Calculated properties

Crystal & Symmetry & Method & Result \\
\hline
rhombohedral Rb3CuTe2 & R-3c & r2SCAN+rVV10 & electron mass (in the ab plane) 0.39 m_e; electron mass (along c) 0.28 m_e \\
trigonal K3Tl(SeO4)2 & P-3m1 & DFT-r2SCAN & electron mass (in the ab plane) 0.49 m_e; electron mass (along c) 0.91 m_e \\
monoclinic CaPtCl6 & C2/c & r2SCAN+rVV10 & electron mass (at 19° from [10−1]) 2.5 m_e; electron mass (along b) 2.8 m_e; electron mass (at 17° from [101]) 4.9 m_e \\
monoclinic GaAl2SnSe6 & C2/c & r2SCAN+rVV10 & electron mass (at 12° from [10−1]) 0.97 m_e; electron mass (at 26° from [101]) 2.6 m_e; electron mass (along b) 3.6 m_e \\
triclinic Cs2K2Cd3O5 & P-1 & DFT-r2SCAN & electron mass (at 13° from c) 0.35 m_e; electron mass (at 13° from the normal to the bc plane) 0.37 m_e; electron mass (at 17° from b) 0.39 m_e \\
monoclinic K3PmTb2Se6 & C2/m & r2SCAN+rVV10 & electron mass (along b) 0.46 m_e; electron mass (along a) 0.46 m_e; electron mass (normal to the ab plane) 0.72 m_e \\
rhombohedral CsTl2AsCl6 & R-3 & r2SCAN+rVV10 & electron mass (in the ab plane) 3.0 m_e; electron mass (along c) 3.2 m_e \\
orthorhombic MgTi2O5 & Cmcm & DFT-r2SCAN & electron mass (along a) 0.82 m_e; electron mass (along c) 1.2 m_e \\
orthorhombic Y2Ti3O9 & Pnma & DFT-r2SCAN & electron mass (along b) 0.74 m_e; electron mass (along a) 1.9 m_e; electron mass (along c) 3.3 m_e \\
monoclinic C5H3CdN5O2 & P21/c & r2SCAN+rVV10 & electron mass (at 7° from [10−1]) 5.7 m_e; electron mass (along b) 11 m_e; electron mass (at 20° from the normal to the ab plane) 18 m_e \\
MnPa2MoO8 & I-4m2 & r2SCAN+U & electron mass (in the ab plane) 2.4 m_e \\
tetragonal FrGa3 & I-4m2 & DFT-r2SCAN & electron mass (in the ab plane) 0.11 m_e; electron mass (along c) 0.34 m_e \\
hexagonal Ba3SrNb2O9 & P63/m & DFT-r2SCAN & electron mass (in the ab plane) 3.1 m_e; electron mass (along c) 2.2 m_e \\
monoclinic K2IrH2F8 & P21/c & DFT-r2SCAN & electron mass (along a) 25 m_e \\
BaErReN4 & P21/m & DFT-r2SCAN & electron mass (along b) 0.98 m_e; electron mass (at 3° from c) 1.9 m_e; electron mass (at 3° from the normal to the bc plane) 5.5 m_e \\
triclinic AuGaBrCl3 & P1 & r2SCAN+rVV10 & electron mass (along [1−10]) 0.28 m_e; electron mass (at 8° from the normal to the ab plane) 0.68 m_e; electron mass (at 13° from [110]) 0.83 m_e \\
orthorhombic EuFeOSe & Cmc21 & DFT-r2SCAN & electron mass (along c) 0.77 m_e; electron mass (along a) 1.5 m_e; electron mass (along b) 9.6 m_e \\
hexagonal LiAl2(OH)6Cl & - & r2SCAN+rVV10 & electron mass (in the ab plane) 0.53 m_e; electron mass (along c) 0.60 m_e \\
ZnTeO4 & P2/c & DFT-r2SCAN & electron mass (at 15° from [101]) 0.25 m_e; electron mass (along b) 0.27 m_e; electron mass (at 19° from [10−1]) 0.33 m_e \\
NaAmP2S6 & P-1 & DFT-r2SCAN & electron mass (at 6° from [101]) 7.1 m_e; electron mass (at 19° from [1−10]) 11 m_e; electron mass (at 15° from [11−1]) 23 m_e \\
hexagonal Cs4RbNaBi2 & P-6m2 & r2SCAN+rVV10 & electron mass (in the ab plane) 0.15 m_e; electron mass (along c) 0.17 m_e \\
trigonal Ge3TeSe2 & P3m1 & r2SCAN+rVV10 & electron mass (in the ab plane) 0.34 m_e; electron mass (along c) 0.12 m_e \\
tetragonal Li4NpO5 & I4/m & DFT-r2SCAN & electron mass (in the ab plane) 20 m_e; electron mass (along c) 2.1 m_e \\
trigonal Cs3CaCd2F9 & P-3m1 & DFT-r2SCAN & electron mass (in the ab plane) 0.50 m_e; electron mass (along c) 0.61 m_e \\
hexagonal Li10AuN3 & P-6m2 & DFT-r2SCAN & electron mass (in the ab plane) 0.64 m_e; electron mass (along c) 0.089 m_e \\
trigonal Rb3KBe2F8 & P-3m1 & DFT-r2SCAN & electron mass (in the ab plane) 0.53 m_e; electron mass (along c) 0.55 m_e \\
monoclinic NaLi3CoTeO6 & C2 & r2SCAN+U & electron mass (at 4° from the normal to the bc plane) 0.59 m_e; electron mass (along b) 0.68 m_e; electron mass (at 4° from c) 0.93 m_e \\
trigonal Na3LiBe2H8 & P-3m1 & DFT-r2SCAN & electron mass (in the ab plane) 0.52 m_e; electron mass (along c) 0.63 m_e \\
tetragonal Sr2IBrF2 & P4mm & r2SCAN+rVV10 & electron mass (in the ab plane) 0.42 m_e; electron mass (along c) 1.0 m_e \\
trigonal CsKZrCl6 & P-31c & r2SCAN+rVV10 & electron mass (in the ab plane) 21 m_e; electron mass (along c) 14 m_e \\